Experiment gives CdMoTeO6 (P-421m) a = 5.284 Å (tetragonal). CdMoTeO6 in P-421m was studied in PBEsol, where its a-axis lattice constant equals 5.267 Å and its c equals 8.998 Å.

Sr2CeNpAs4 in P2/m was studied in r²SCAN+rVV10, where its energy above the convex hull equals 2 meV per atom, its cohesive energy of the solid equals 4.60 eV/atom, its theoretical density equals 6.30 g/cc and its SOC-corrected formation energy equals -1.428 eV/atom.

PtSb (10-10) [P63/mmc] on SrTa4O11 (11-20) [P6322] was studied in r²SCAN+rVV10, where its shortest distance across the interface equals 1.97 Å.

MgAgInGa in R3m was studied in r2SCAN, where its magnesium electric field gradient (Vzz) equals -0.43 ×10²¹ V/m², its EFG asymmetry parameter η at the Mg site equals 0.01, its size of the Mg NMR quadrupolar coupling CQ equals 2.07 MHz, its highest Mg NQR frequency equals 0.622 MHz, its silver electric field gradient (Vzz) equals 2.90 ×10²¹ V/m² and its EFG asymmetry parameter η at the Ag site equals 0.01.

Within HSE06, Cu2InBi in Pmm2 is found to have a formation energy from the elements of 0.18 eV/atom.

MgIn2GeN4 in I-42m (using the MgIn2SnN4 cell parameters) was studied in HSE12, where its lowest optical phonon frequency at Γ (imaginary shown as negative) equals 140.2 cm^-1.

Within r2SCAN, Th3CmO8 in R-3m is found to have a computed band-gap energy of 0.00 eV.

Within r²SCAN+rVV10, C8H12BiCu2I5N4 in P-1 is found to have a hole effective mass mh* at 2° from [100] of 13 m₀.

Within HSE06, Ba3EuNb2O9 in P-3m1 is found to have a computed band-gap energy of 0.44 eV.

Within r²SCAN+rVV10, La8PtP3Te4 in R-3m (remark: metallic, and in good metals electrons carry most of the heat) is found to have a K/μ of 1.86, a vl of 4.18 km/s, a transverse acoustic velocity of 2.34 km/s, an average sound velocity of 2.60 km/s, a T_Debye of 248 K and a minimum lattice thermal conductivity of 0.50 W/(m K).

a film of crystalline Ta3AlN4 on a-HfO2, with 2 O/nm² at the interface was studied in r2SCAN (remark: a learned potential made the glass), where its vacuum work function of the separated metal slab equals 5.362 eV and its unrelaxed work of separation equals 3.027 J m⁻².

Ti2S in Pnnm was studied in r2SCAN, where its mean net atomic charge of Ti from Bader analysis equals 0.85 e and its mean net atomic charge of S from Bader analysis equals -1.71 e.